First-principles data

1. VN [P63mc]: PET-MAD-S 1.6 (machine-learned potential) unit cell volume 42.63 Å³, number of formula units Z 2